First-principles data

BaLa₂PtO₅ in P4/mbm, H interstitial (Hᵢ), growth conditions most conducive to defect formation by r²SCAN with HSE06 band edges => defect formation energy ΔH_D,q (q = +1, E_F = E_V) -0.40 eV, defect formation energy ΔH_D,q (q = 0, E_F = E_V) 2.47 eV, defect formation energy ΔH_D,q (q = -1, E_F = E_V) 4.59 eV
NaTl2UCl6 in C2/m by r²SCAN+U => VBM offset between the two spin channels 2.88 eV, fully spin-polarised energy range at the bottom of the conduction band 0.03 eV
La₄Pt₂Bi(1 0 0) slab in Cmcm, terminated by La₄Pt₂Bi over La₄Pt₂Bi by DFT-r2SCAN => E_vac − E_F 2.94 eV
BaYLiSe₃ in P2₁/m by PET-OMAD-S (machine-learned potential) => θ_D from the mean sound velocity 247.8 K
K₃NbSe₄ in I-43m by DFT-r2SCAN => direction-averaged hole mass m_h (harmonic mean) 1.036 mₑ, elastic modulus C11 38.90 GPa, elastic modulus C12 5.29 GPa, elastic modulus C44 -4.05 GPa
ZrS₄Cl₆ in P-1 by r²SCAN+SOC => valence-band spin splitting 0.00 meV, spin-splitting parameter α of the valence band 0.00 eV Å, spin splitting Δ_CB 0.00 meV, linear spin-splitting coefficient of the conduction band 0.00 eV Å
Ba3TiAs4 in Pnma by r²SCAN+rVV10 shifted to the HSE06 gap => refractive index along the a axis at 589 nm 3.92, refractive index along the b axis at 589 nm 3.78, refractive index at 589 nm for light polarized along c 3.72
SrNi₅P₂ in Immm by DFT-r2SCAN => ħω_p (intraband, unscreened) 3.16 eV, smallest eigenvalue of the unscreened plasma frequency tensor 2.73 eV, energy of the lowest-lying plasmon 16.59 eV, Q_LSP (−ε′/ε″) at 633 nm 0.22, solar absorptance at zero transmittance 43 %, T_vis of a 10 nm film 33 %